Computed values

Al2Te2Se [Imm2, no. 44] by r²SCAN+rVV10 -> conventional cell volume (Z = 2) 298.0 Å³, volume per atom 29.80 Å³
CaTlInPbCl6 [R3] by DFT (r2SCAN) -> unit-cell volume (hexagonal axes) 957.2 Å³, number of atoms in the cell 30
Hf3Ta2VN6 [P3m1] by DFT (r2SCAN) (remark: doubtful) -> unit cell volume 128.8 Å³, number of atoms in the cell 12, volume per atom 10.73 Å³
InCuNb4 [I422, no. 97] by DFT (r2SCAN) -> conventional cell volume (12 atoms) 214.1 Å³
AuPd2La [P4/mmm, no. 123] by DFT (r2SCAN) -> unit-cell volume 78.20 Å³, number of formula units Z 1, volume per atom 19.55 Å³
AlZr2C MAX phase by DFT-LDA -> unit cell volume (8 atoms) 133.3 Å³, volume per atom 16.66 Å³
Rb2GeTeSeS [C2/m, no. 12] by r²SCAN+rVV10 -> unit cell volume (24 atoms) 829.2 Å³
MoNbSe2Te2 [P3m1, no. 156] by optB88-vdW -> unit cell volume (Z = 1) 146.5 Å³
NaBiF4 [R-3m] by SevenNet-0 (machine-learned potential) -> cell volume V (hexagonal axes, 18 atoms) 280.7 Å³
LaYNiCu [Amm2] by DFT (PBEsol) -> unit cell volume 171.3 Å³, number of formula units Z 2
Sc2GeSb [R-3m] by OFR2 -> volume of the conventional unit cell (hexagonal axes, 12 atoms) 271.0 Å³, volume per atom 22.58 Å³
AgAsP2S6 [P-31c] by r²SCAN+rVV10 -> unit cell volume 424.6 Å³, number of atoms in the cell 20
2H-germanium by optB88-vdW -> unit cell volume 97.30 Å³, number of atoms in the cell 4, volume per atom 24.32 Å³
RbHIBr [R3m] by r²SCAN+rVV10 -> volume of the conventional unit cell (hexagonal axes, 12 atoms) 531.7 Å³
PtTi3S8 [P-3m1, no. 164] by rev-vdW-DF2 -> cell volume V 226.3 Å³, number of formula units Z 1, volume per atom 18.86 Å³
Au2SrSi2 [I4/mmm, no. 139] by DFT (r2SCAN) -> volume of the unit cell (10 atoms) 198.5 Å³
VTiO4 [Pmn21, no. 31] by DFT (PBE) -> volume of the unit cell 124.5 Å³, number of formula units Z 2
hexachlorobenzene [P21/c, no. 14] by HSE06+D3 -> conventional cell volume 447.6 Å³, number of atoms in the cell 24
GaCu3Mg2 [R-3m, no. 166] by DFT (r2SCAN) -> cell volume (hexagonal axes) 261.2 Å³, number of formula units Z 3
Sn2Ta2O7 [P41212] by DFT (r2SCAN) -> conventional cell volume 610.7 Å³, number of atoms in the cell 44
Fe2MnSi [Fm-3m, no. 225] by DFT (PBE) (remark: not the ground state) -> unit-cell volume (16 atoms) 174.1 Å³, volume per atom 10.88 Å³
ordered ZnSe0.25Te0.75 [P4mm, no. 99] by rev-vdW-DF2 -> unit-cell volume (8 atoms) 209.2 Å³
UPb [Pm-3m] by SevenNet-l3i5 (machine-learned potential) -> cell volume 56.08 Å³, number of atoms in the cell 2, volume per atom 28.04 Å³
MgZn5Ti12O30 [P1] by DFT (r2SCAN) -> volume of the unit cell (Z = 1) 550.6 Å³